Sc4Se5S in C2/m, monoclinic, at a temperature of 300 K
functional: DFT-r2SCAN
heat-carrier mean free path (median): 30 nm
median velocity of the phonons responsible for heat conduction: 2.2 km s⁻¹
median phonon lifetime (heat-carrying modes): 13 ps

Bi4Ca2Sb in I4/mmm, tetragonal
functional: r²SCAN+rVV10
bare plasma frequency ωpl: 6.24 eV
square root of the mean-square Fermi velocity: 10.1 ×10⁵ m/s
figure of merit ρ0λ: 13.4 ×10⁻¹⁶ Ω m²
min. plasma freq.: 5.21 eV
largest intraband plasma frequency: 6.69 eV
resistivity × MFP along the best axis: 11.8 ×10⁻¹⁶ Ω m²

Ag2PO3F in C2/c, monoclinic, F_i, defect formation energy minimized over growth conditions
functional: r²SCAN with HSE06 band edges
remark: further charges may be stable
E_f(q = 0, EF = E_VBM): 1.32 eV
E_f(q = -1, EF = E_VBM): 2.79 eV

Sn3ZnNi12 in P4/mmm, tetragonal
functional: DFT-r2SCAN
formation energy per atom: -0.12 eV per atom